First-principles data

formula  space group  functional  remark  κ_lat anisotropy ratio (max/min) at 300 K from BTE calculations using r2SCAN with a Hubbard U correction  minimum over directions of the lattice thermal conductivity κl at 300 K from Boltzmann transport using r2SCAN with a Hubbard U correction [W/m-K]  average κ_lat (r2SCAN+U, 300 K) [W/m-K]
K2LiCuF6  Fm-3m  Boltzmann equation in r²SCAN+U  without scattering by spins  1.00  2.31  2.31